DFT results

- Sm2SiO4Se [Pbcm, No. 57], at 300 K: r2SCAN meta-GGA median free path (heat carriers) 15 nm, median speed (heat carriers) 2.2 km/s, median lifetime (heat carriers) 7.4 ps
- MoAl4 [R-3m]: HSE06 hybrid DFT energy of formation -0.02 eV per atom
- PbCd3S4 [Cm, No. 8], +3% biaxial strain in the (100) plane: r2SCAN meta-GGA lowest optical phonon at the zone centre (negative if imaginary) 31.30 cm⁻¹
- Ba2Mn2Sb2O [P63/mmc], (0001) surface, ending in Mn over Sb, from the bulk band edges: HSE06 hybrid DFT surface ionization energy 4.87 eV
- CaCrF4 [I4/mcm]: HSE06 hybrid DFT computed band gap 4.49 eV
- ScTiAl6 [Fm-3m], spin-orbit: if heavy: r²SCAN with the coupling to phonons Sommerfeld coefficient γ in r2SCAN, with any correction for spin-orbit coupling 7.95 mJ/(mol K²)
- SrLiP [P-6m2, No. 187]: RPA@r²SCAN energy of formation -1.06 eV per atom
- monoclinic As2Se3, at 600 K: r²SCAN+rVV10 lattice thermal conductivity (a) 0.85 W/(m K), lattice thermal conductivity (b) 0.36 W/(m K), lattice thermal conductivity (c) 1.6 W/(m K)